DFT results

- AgAu2Ge2Si3P6 (I-42m, #121): r²SCAN net magnetization 0.00 Bohr magnetons per atom
- YP5 (P21/m, #11), temp. 300 K: r²SCAN lattice thermal conductivity along the a axis within a single 100 nm grain 4.1 W/(m K), intragrain lattice thermal conductivity along b for a grain size of 100 nm 6.8 W/(m K), lattice thermal conductivity along the c axis within a single 100 nm grain 5.7 W/(m K)
- Mn(SeO4)2 (C2/m, #12): r2SCAN+rVV10 largest on-site spin moment (sphere-integrated) 2.57 Bohr magnetons
- Ni3Cu (P63/mmc, #194): r²SCAN ε_1 at 633 nm -13, imaginary permittivity ε″ at 633 nm 20